Calculated properties

| formula | symmetry | theory | result |
|---|---|---|---|
| BeGa2SiAs4 | I-42m | r²SCAN | unit cell volume 332.5 Å³; number of formula units Z 2 |
| Nb2SiO7 | C2 | r2SCAN+rVV10 | unit cell volume (160 atoms) 1944 Å³; volume per atom 12.15 Å³ |
| YTaN2O | Ima2 | LDA | unit cell volume 239.5 Å³; number of formula units Z 4 |
| TaWRu3Co3 | P4mm | PBEsol | unit cell volume (8 atoms) 102.5 Å³ |
| K2HfO3 | Immm | r²SCAN | unit cell volume 176.4 Å³; number of atoms in the cell 12 |
| CuNiSbS3 | P212121 | r2SCAN+rVV10 | unit cell volume 440.2 Å³; number of atoms in the cell 24 |
| Sb3Te2S | P-3m1 | r2SCAN+rVV10 | unit cell volume 363.4 Å³; number of atoms in the cell 12 |
| hcp indium | - | RPBE | unit cell volume 58.11 Å³; number of atoms in the cell 2 |
| HfZr2CN2 | P3m1 | PET-OMAD-S (machine-learned potential) | unit cell volume 71.74 Å³; number of atoms in the cell 6 |
| CaHg2 | Imma | SG4 | unit cell volume 293.1 Å³; number of atoms in the cell 12 |
| Sc3In3Sn2GeAl3 | P-1 | HISS | unit cell volume 246.3 Å³; number of atoms in the cell 12 |
| Zr3TiO8 | P-43m | PBEsol | unit cell volume 129.3 Å³; number of atoms in the cell 12 |
| W5Ag | Cmmm | MACE-MPA-0 (machine-learned potential) | unit cell volume 195.7 Å³; number of atoms in the cell 12; volume per atom 16.31 Å³ |
| La5Ag4Cu | P4/mmm | MACE-MPA-0 (machine-learned potential) | unit cell volume 273.7 Å³; number of atoms in the cell 10 |
| cubic cesium cadmium chloride | Pm-3m | r2SCAN+rVV10 | unit cell volume 142.5 Å³; number of atoms in the cell 5 |
| Pb2GeSi5 | P3m1 | PBEsol | unit cell volume 196.9 Å³; number of formula units Z 1 |
| Mg5HgS4Se2 | P3m1 | HSE06 | unit cell volume 292.2 Å³; number of atoms in the cell 12 |
| LaPtNiAl | R3m | r2SCAN+rVV10 | unit cell volume (hexagonal axes) 235.2 Å³; number of atoms in the cell 12 |
| MgAl2O4 | I4/mmm | PBEsol | unit cell volume (14 atoms) 138.4 Å³ |
| Mg3Zn2Te5 | I-4m2 | r2SCAN+D3(BJ) | unit cell volume 621.9 Å³; number of atoms in the cell 20; volume per atom 31.09 Å³ |
| Mg6PdBi2 | P-62m | r²SCAN | unit cell volume 207.3 Å³; number of atoms in the cell 9 |
| cubic perovskite magnesium titanate | - | PBE | unit cell volume (5 atoms) 56.43 Å³ |
| SrGdAgGe3 | Fddd | PBE+U | unit cell volume 2286 Å³; number of atoms in the cell 96; volume per atom 23.81 Å³ |
| 9R-barium manganite | R-3m | HSE06 | unit cell volume (hexagonal axes, 45 atoms) 578.7 Å³; volume per atom 12.86 Å³ |